Calculated properties

Formula; Space group; Case; Theory; Force from third-order IFCs as % of that from second-order IFCs at classical thermal displacements; Four-phonon percentage of the total scattering rate of heat-carrying phonons; off-diagonal contribution to lattice thermal conductivity in percent
Ca2GaRhO5; Cmc21; at 600 K; DFT-r2SCAN; 23; 14; 20
Co1 Ru1; Pmma; at T = 600 K; DFT-r2SCAN; 20; 20; 2
Cr1 Fe1 O6 Te1; P4_2nm; at T = 300 K; r²SCAN+U; 13; 3; 1